Computed values

Crystal, Space group, Case, Functional, Remark, Result
Ta₄SnC₂P, -, "(112̄0)-cut slab, approximately 8 Å thick, indexed in the ordered unit cell, with Al on the outermost Sn sites", HSE06, -, theoretical electronic band gap 0.00 eV
Cs₂LiGaP₂, Ibam, -, r²SCAN+rVV10, -, principal component of the electric field gradient at the phosphorus site -4.71 ×10²¹ V/m²; electric field gradient asymmetry η at the phosphorus nucleus 0.33
TaNb3W4, Pmmm, -, r2SCAN, -, average volume per atom 16.8 A^3/atom
BiMoN₃, R3c, -, HSE06, -, theoretical electronic band gap 1.41 eV
Sr₂Y₂Se₅, P4/mmm, -, r2SCAN, -, average volume per atom 29.8 A^3/atom
Ba₂Cu₂RhO₆, R3̄m, -, r2SCAN, -, total magnetic moment per atom 0.27 μ_B/atom
BaErMn₂O₅, P4/nmm, -, HSE06, 4f levels left out, theoretical electronic band gap 0.84 eV
paramelaconite (Cu₄O₃), -, -, r2SCAN, -, "Cu 3d electron count per atom (filled states) 9.4; copper 3d band centre (filled states only, valence band top at zero) -2.40 eV; O 2p electron count per atom (filled states) 5.2; oxygen 2p band centre (filled states only, valence band top at zero) -5.01 eV"